Simulation summary

monoclinic BaSrNCl (space group P2₁/m)
functional: r2SCAN+rVV10
cell volume V (Z = 2): 199.2 Å³
volume per atom: 24.90 Å³

monoclinic CdScS₂Cl (space group P2/m)
functional: DFT (r2SCAN)
unit cell volume: 116.6 Å³
number of atoms in the cell: 5
volume per atom: 23.33 Å³

DyCuAl (space group P-62m)
functional: DFT (r2SCAN)
unit-cell volume (Z = 3): 170.5 Å³

Ba3In2O6 (space group I4/mmm)
functional: vdW-DF2
unit cell volume: 414.7 Å³
number of atoms in the cell: 22

triclinic MnPd₄Au (space group P-1)
functional: DFT (PBEsol)
conventional cell volume (6 atoms): 88.77 Å³

CePt3 (space group Pm-3m)
functional: DFT (PBE)
volume of the unit cell (Z = 1): 72.56 Å³
volume per atom: 18.14 Å³

monoclinic Cd₂Bi₂S₄IBr (space group Cm)
functional: DFT (PBEsol)
volume of the unit cell: 504.1 Å³
number of formula units Z: 2

orthorhombic Rh₂AgZn₃ (space group Cmmm)
functional: DFT (r2SCAN)
unit-cell volume: 166.7 Å³
number of atoms in the cell: 12

Sn2S2SeTe (space group P3m1)
functional: rVV10
volume of the conventional unit cell: 160.3 Å³
number of formula units Z: 1

orthorhombic NbIrGe (space group Pnma)
functional: DFT (r2SCAN)
cell volume (12 atoms): 187.0 Å³

CsMg4SbBi2 (space group P4/mmm)
functional: hybrid DFT (HSE06)
unit-cell volume: 265.7 Å³
number of atoms in the cell: 8

monoclinic Al₂InGa₃As₂Sb₄ (space group C2)
functional: DFT (PBEsol)
cell volume V (Z = 2): 527.7 Å³

Ta4CoP (space group P4/mcc)
functional: optB88-vdW
unit cell volume: 188.4 Å³
number of atoms in the cell: 12

fcc K
functional: SevenNet-0 (machine-learned potential)
conventional cell volume: 299.8 Å³
number of atoms in the cell: 4
volume per atom: 74.94 Å³

CaLaRu4Si4 (space group P4/mmm)
functional: DFT (r2SCAN)
cell volume: 173.9 Å³
number of formula units Z: 1
volume per atom: 17.39 Å³

cubic ScTi₃Co₁₆Au₄ (space group P-43m)
functional: SevenNet-0 (machine-learned potential)
volume of the conventional unit cell (24 atoms): 313.6 Å³